DFT results

Task: estimate the r2SCAN result for Ba7Al4Ge9 in Fmm2.
Answer: conventional cell volume 2331 Å³ and number of atoms in the cell 80

Task: estimate the MACE-MPA-0 (machine-learned potential) result for GeO₃Pt in #9.
Answer: conventional cell volume 250.1 Å³ and number of formula units Z 4

Task: estimate the HSE12s result for Au₃Bi₂Ge in #139.
Answer: conventional cell volume (12 atoms) 282.2 Å³

Q: What does r2SCAN+D3(BJ)-ATM give for AsGaO₄ in #20?
A: The conventional cell volume is 344.7 Å³ and the number of formula units Z is 4.

Task: estimate the PBE result for AuCuSn₂ in #156.
Answer: conventional cell volume 257.5 Å³ and number of atoms in the cell 12

Q: What does PBE give for Au₃Cl₆Li₂ in #12?
A: The conventional cell volume (Z = 2) is 545.0 Å³ and the volume per atom is 24.77 Å³.

Q: What does MACE-MPA-0 (machine-learned potential) give for AlO₃Sc in #12?
A: The conventional cell volume (Z = 4) is 212.4 Å³.

Q: What does PBEsol+D3(BJ) give for AsBIn₂P₂ in #156?
A: The conventional cell volume (Z = 1) is 124.4 Å³.

Q: What does PBEsol give for BiO₆Sn₂Ta in #123?
A: The conventional cell volume is 148.0 Å³, the number of atoms in the cell is 10 and the volume per atom is 14.80 Å³.

Task: estimate the PBEsol result for K4WO5 in I4.
Answer: conventional cell volume 349.4 Å³ and number of formula units Z 2

Q: What does r2SCAN+rVV10 give for P4Se3 in R-3m?
A: The conventional cell volume (hexagonal axes, Z = 3) is 431.9 Å³ and the volume per atom is 20.57 Å³.

Q: What does MACE-MPA-0 (machine-learned potential) give for AuPd in #141?
A: The conventional cell volume (8 atoms) is 133.7 Å³ and the volume per atom is 16.71 Å³.